Computed values

r2SCAN predicts that SrPd2GaAl (P4/nmm) has an E<sub>hull</sub> of 36 meV atom⁻¹, a cohesive energy per atom of 4.05 eV per atom, a DOS at E<sub>F</sub> of 0.57 per eV per atom, a bare Sommerfeld coefficient of 6.65 mJ/(mol K²) and a density ρ of 6.61 g cm⁻³.

r2SCAN predicts that TiCu<sub>3</sub>Au<sub>4</sub> (Pmma, No. 51) has an E<sub>hull</sub> of 55 meV atom⁻¹, a cohesive energy per atom of 3.92 eV per atom, a DOS at E<sub>F</sub> of 0.49 per eV per atom, a bare Sommerfeld coefficient of 9.28 mJ/(mol K²), a density ρ of 14.14 g cm⁻³ and a formation energy E<sub>f</sub> calculated with spin–orbit coupling (SOC) of -0.183 eV per atom.

r2SCAN gives La5Ga2Sn2 (Cmce) an E<sub>hull</sub> of 59 meV atom⁻¹, a cohesive energy per atom of 4.28 eV per atom, a DOS at E<sub>F</sub> of 0.64 per eV per atom, a bare Sommerfeld coefficient of 13.59 mJ/(mol K²), a density ρ of 6.17 g cm⁻³ and a formation energy E<sub>f</sub> calculated with spin–orbit coupling (SOC) of -0.740 eV per atom.

r2SCAN gives YNiAl (P-62m, No. 189) an E<sub>hull</sub> of 8 meV atom⁻¹, a cohesive energy per atom of 4.71 eV per atom, a DOS at E<sub>F</sub> of 0.78 per eV per atom, a bare Sommerfeld coefficient of 5.49 mJ/(mol K²) and a density ρ of 5.35 g cm⁻³.

r2SCAN gives MnFeCoGa (Pmmm, No. 47) an E<sub>hull</sub> of 57 meV atom⁻¹, a cohesive energy per atom of 4.04 eV per atom, a DOS at E<sub>F</sub> of 0.49 per eV per atom, a bare Sommerfeld coefficient of 4.64 mJ/(mol K²) and a density ρ of 8.01 g cm⁻³.

r2SCAN gives La<sub>4</sub>Pt<sub>3</sub>Cu (Pm, No. 6) an E<sub>hull</sub> of 3 meV atom⁻¹, a cohesive energy per atom of 5.59 eV per atom, a DOS at E<sub>F</sub> of 0.82 per eV per atom, a bare Sommerfeld coefficient of 15.52 mJ/(mol K²), a density ρ of 9.90 g cm⁻³ and a formation energy E<sub>f</sub> calculated with spin–orbit coupling (SOC) of -0.980 eV per atom.

r2SCAN+rVV10 predicts that Y8SnGe3Te4 (R-3m) has an E<sub>hull</sub> of 12 meV atom⁻¹, a cohesive energy per atom of 5.16 eV per atom, a DOS at E<sub>F</sub> of 0.11 per eV per atom, a bare Sommerfeld coefficient of 4.3 mJ/(mol K²), a density ρ of 5.77 g cm⁻³ and a formation energy E<sub>f</sub> calculated with spin–orbit coupling (SOC) of -1.383 eV per atom.

r2SCAN predicts that Li<sub>4</sub>Gd<sub>3</sub>Si<sub>4</sub> (Immm, No. 71) has an E<sub>hull</sub> of 6 meV atom⁻¹, a cohesive energy per atom of 3.94 eV per atom, a DOS at E<sub>F</sub> of 0.20 per eV per atom, a bare Sommerfeld coefficient of 5.2 mJ/(mol K²) and a density ρ of 4.93 g cm⁻³.